Simulation summary

Ga2O3 (Im-3m) was studied in r2SCAN, harmonic, at constant volume, where its molar heat capacity at constant volume at 298 K (harmonic, r²SCAN) equals 94.5 J/(mol K). As measured, Ga2O3 (C2/m) has a heat capacity of 91.8 J/(mol K) (298 K).
Mg2Tc (P4/nmm) was studied in r2SCAN, harmonic, at constant volume, where its molar heat capacity at constant volume at 298 K (harmonic, r²SCAN) equals 68.4 J/(mol K).
TiGe (Pnma) was studied in r2SCAN, harmonic, at constant volume, where its molar heat capacity at constant volume at 298 K (harmonic, r²SCAN) equals 45.4 J/(mol K).
Within r2SCAN, harmonic, at constant volume, CsHf2N3 (P-3m1) is found to have a molar heat capacity at constant volume at 298 K (harmonic, r²SCAN) of 120.6 J/(mol K).
Mg3CdS4 (Cmmm) was studied in r2SCAN+rVV10, harmonic, at constant volume, where its molar heat capacity at constant volume at 298 K (harmonic, r²SCAN) equals 182.4 J/(mol K).
CaWN3 (C2/m) was studied in r2SCAN, harmonic, at constant volume, where its molar heat capacity at constant volume at 298 K (harmonic, r²SCAN) equals 91.0 J/(mol K).
BaPd2In2 (P21/m) was studied in r2SCAN+rVV10, harmonic, at constant volume, where its molar heat capacity at constant volume at 298 K (harmonic, r²SCAN) equals 122.0 J/(mol K).
CaSn5O11 (Cmcm) was studied in r2SCAN, harmonic, at constant volume, where its molar heat capacity at constant volume at 298 K (harmonic, r²SCAN) equals 323 J/(mol K).
Sr3LaAlNb4SiO14 (P21) was studied in r2SCAN, harmonic, at constant volume, where its molar heat capacity at constant volume at 298 K (harmonic, r²SCAN) equals 446 J/(mol K).
Within r2SCAN, harmonic, at constant volume, Mn3Co4Sn (I4/mmm) is found to have a molar heat capacity at constant volume at 298 K (harmonic, r²SCAN) of 181.6 J/(mol K).
Ti2Si (P-62m) was studied in r2SCAN, harmonic, at constant volume, where its molar heat capacity at constant volume at 298 K (harmonic, r²SCAN) equals 64.8 J/(mol K).
Within r2SCAN, harmonic, at constant volume, TiFe (Pm-3m) is found to have a molar heat capacity at constant volume at 298 K (harmonic, r²SCAN) of 44.0 J/(mol K). Experiment gives TiFe (Pm-3m) a heat capacity of 46.75 J/(mol K) (298 K).
Cd2TeSe (I-42d) was studied in r2SCAN, harmonic, at constant volume, where its molar heat capacity at constant volume at 298 K (harmonic, r²SCAN) equals 96.8 J/(mol K).
HfCoBe (Pnma) was studied in r2SCAN, harmonic, at constant volume, where its molar heat capacity at constant volume at 298 K (harmonic, r²SCAN) equals 63.6 J/(mol K).
Within r2SCAN, harmonic, at constant volume, CuHg2AlS4 (I-4) is found to have a molar heat capacity at constant volume at 298 K (harmonic, r²SCAN) of 180.8 J/(mol K).
Within r2SCAN, harmonic, at constant volume, MnFe2Co3 (P4/mmm) is found to have a molar heat capacity at constant volume at 298 K (harmonic, r²SCAN) of 133.8 J/(mol K).